First-principles data

Formula & Space group & System & Theory & Surface ionization potential from the HSE06 hybrid functional [eV] & Surface hybrid-functional (HSE06) electron affinity at the most stable facet [eV] \\
\hline
CdBrCl & Pnma & (100) facet & HSE06, as a correction to r2SCAN+rVV10 & 8.20 & 4.41 \\